Computed values

Crystal	Symmetry	System	Theory	Remark	Result
orthorhombic Ca$_3$Cu$_3$Ga$_8$	Immm	-	r²SCAN	-	modulus of elasticity in shear 54 GPa; elastic modulus 130 GPa
tetragonal Pb$_3$SnTe$_4$	P4/mmm	-	r²SCAN	-	computed minimum direct band gap 0.590 eV
monoclinic CaBi$_2$RuO$_8$	P2/m	at T = 300 K	r²SCAN	-	frequency ω at which the normalized cumulative κ$_L$ reaches 50% 57 1/cm; frequency ω at which the normalized cumulative κ$_L$ reaches 90% 184 1/cm
tetragonal Hf$_4$PdPt	P4/mmm	-	r²SCAN	-	bulk modulus K 151 GPa
triclinic CeS$_2$Cl$_5$	P1	-	r2SCAN+rVV10	-	computed energy band gap 0.78 eV
VPt in contact with AlN (10$\bar{1}$0)	-	-	r²SCAN	-	energy per unit interface area 2.33 J/m²
SnTe2	I4/mmm	-	r2SCAN+rVV10	-	orbital-resolved DOS at E$_F$ for Sn 5s (eV⁻¹ per Sn atom) 0.23; orbital-resolved DOS at E$_F$ for Sn 5p (eV⁻¹ per Sn atom) 0.15; orbital-resolved DOS at E$_F$ for Te 5s (eV⁻¹ per Te atom) 0.019; orbital-resolved DOS at E$_F$ for Te 5p (eV⁻¹ per Te atom) 0.71
Zr4Ta4TeSe3	I4mm	-	rVV10	-	electronic DOS in a window of about ±0.4 eV centered on the Fermi energy 0.654 states/eV per atom; Hill shear modulus 42.93 GPa; E$_{Hill}$ 106.0 GPa; C$_{11}$ 231.3 GPa; C$_{13}$ 35.43 GPa; C$_{33}$ 59.03 GPa
Y3BO6	Cmc21	-	r²SCAN	-	elastic constant C$_{11}$ 271 GPa; elastic constant C$_{12}$ 74.3 GPa; elastic constant C$_{13}$ 104 GPa; elastic constant C$_{22}$ 226 GPa; elastic constant C$_{23}$ 93.9 GPa; elastic constant C$_{33}$ 312 GPa
tetragonal Fr$_3$Cd$_2$Cl$_7$	I4/mmm	-	r2SCAN+rVV10	-	energy above the convex hull 0.0 meV atom⁻¹; mass per unit volume 4.97 g cm⁻³; heat of formation with spin-orbit effects included -1.915 eV atom⁻¹
rhombohedral Ti$_2$PSe$_2$	R$\bar{3}$m	-	rVV10	-	electronic DOS in a window of about ±0.2 eV centered on the Fermi energy 0.446 states/eV per atom; Hill shear modulus 31.01 GPa; E$_{Hill}$ 78.14 GPa; C$_{11}$ 146.2 GPa; C$_{12}$ 39.03 GPa; C$_{13}$ 23.75 GPa
AgNbO3/Sr0.5Ca0.5HfO3 on CaZrO3(001)	-	-	a dielectric-dependent hybrid + spin-orbit coupling	-	valence band offset ΔE$_v$ (positive if lower in the second layer) 1.268 eV; computed E$_g$(first layer) 2.230 eV; computed E$_g$(second layer) 6.475 eV
PtCu5Au6	Immm	-	r²SCAN	-	bare Drude plasma energy 6.99 eV; smallest eigenvalue of the unscreened plasma frequency tensor 6.85 eV; plasmonic figure of merit −ε′/ε″ at 633 nm 0.83; solar absorptance α$_s$ (opaque) 27 %; luminous transmittance T$_{lum}$ for a 10 nm thin film 35 %; width of the hyperbolic region 0.00 eV
monoclinic Ga$_2$AlCrSe$_6$	C2/c	-	HSE	-	computed energy band gap 1.44 eV
triclinic C$_{12}$H$_{16}$N$_2$NiO$_8$	P$\bar{1}$	-	r2SCAN+rVV10	-	average partial charge on nitrogen by Bader partitioning -1.32 e; average partial charge on hydrogen by Bader partitioning 0.37 e; average partial charge on nickel by Bader partitioning 1.34 e; average partial charge on carbon by Bader partitioning 0.46 e; average partial charge on oxygen by Bader partitioning -1.26 e
tetragonal Ba$_2$In$_4$Ga$_3$Ge	P$\bar{4}$m2	-	r²SCAN	-	width of the hyperbolic region 0.00 eV; average interband ε₂ between 800 and 2500 nm 30
Rb4CeNp3S8	R-3m	-	r2SCAN+rVV10 shifted to the HSE06 gap	-	static index of refraction (electronic only) 2.31; high-frequency dielectric constant 5.36; real part of the complex refractive index at 589 nm 2.69; long-wavelength Δn 0.337; birefringence at 589 nm 0.714; energy at which direct absorption first reaches 1 per micrometre 1.69 eV
FeZnTi2O6	R3	-	HSE	-	computed energy band gap 2.09 eV
tetragonal YCuSb$_2$	P4/nmm	-	r²SCAN	-	electric field gradient V$_{zz}$ at Y 0.87 ×10²¹ V/m²; yttrium electric field gradient (EFG) asymmetry parameter 0.00; electric field gradient V$_{zz}$ at Cu 0.12 ×10²¹ V/m²; copper electric field gradient (EFG) asymmetry parameter 0.00; magnitude of e²qQ/h at the Cu site 0.614 MHz; highest NQR transition frequency for Cu 0.307 MHz
hexagonal KScO$_2$	P6$_3$/mmc	-	r2SCAN+D3(BJ)-ATM	-	frequency of the lowest Γ-point optical mode (negative values denote imaginary frequencies) 78.79 1/cm; ⟨ε$_∞$⟩ 3.615; polarization-averaged long-wavelength refractive index 1.901; signed birefringence (n$_ε$ − n$_ω$) -0.162
Cs3RbH4	I4/mmm	-	r2SCAN+rVV10	-	electron effective mass for density of states calculations 0.83 m0; effective DOS N$_c$ (T = 300 K) 1.9e+19 cm^-3; CB1–CB2 separation 0.33 eV; effective hole mass 0.84 m0; density of states effective mass of holes 1.3 m0; effective density of states in the valence band at 300 K 3.7e+19 cm^-3
Mn(PO4)F	P21/c	-	r2SCAN+U	-	energy above the convex hull 31 meV atom⁻¹; mass per unit volume 3.49 g cm⁻³
rhombohedral Rb$_3$YCl$_6$	R$\bar{3}$	in the Rb$_3$YBr$_6$ lattice	DFT-LDA	without LO-TO splitting	top zone-centre optical mode 252 1/cm
tetragonal Mn$_5$Al$_2$Si$_3$	P4/mmm	-	r²SCAN	-	computed energy band gap 0.00 eV